compound; symmetry; case; theory; remark; result
VTi3N4; #221; -; DFT-r2SCAN; -; "elastic constant (C11) 615 GPa; elastic constant (C12) 126 GPa; elastic constant (C44) 178 GPa"
CaFeVP4O14; #1; -; r²SCAN+U; -; Curie Weiss temperature -15 K
titanium disilicide contact to aluminum phosphide (110); -; -; r²SCAN with HSE06 band edges; "this method failed a lab check: a barrier's change between two contacts on one III–V crystal; this method failed a lab check: a barrier's change between two nitrides or other such compounds on Si or Ge"; "electron barrier 0.587 eV; hole barrier 1.67 eV"
AlZn2AgS4; #121; In-on-Zn substitution (In_Zn); r²SCAN with HSE06 band edges; further charges may be stable; "unpaired electrons (charge +1) 0.00; unpaired electrons (charge 0) 1"
Sn4AuCs3; #59; -; DFT-r2SCAN; -; "mean Bader basin volume (Cs) 43.7 Å³; mean Bader basin volume (Au) 33.9 Å³; mean Bader basin volume (Sn) 44.6 Å³"
GdS2; P21/c; -; DFT-r2SCAN; -; formation energy -1.98 eV/atom
Pb2Ru2LaSr; #99; -; DFT-r2SCAN; -; "density 8.780 g/cm³; mean distance to the nearest neighbour 2.894 Å; lattice constant a 4.693 Å; lattice constant c 7.239 Å; mean distance from the Pb site to its 4 nearest neighbours 2.780 Å"
Ga8NiY2; #123; -; DFT-r2SCAN; metallic, and in good metals electrons carry most of the heat; "bulk over shear modulus 1.79; longitudinal sound speed 4.65 km/s; transverse sound speed 2.63 km/s; mean sound speed 2.93 km/s; Debye temperature 334 K; minimum lattice thermal conductivity 0.81 W/(m K)"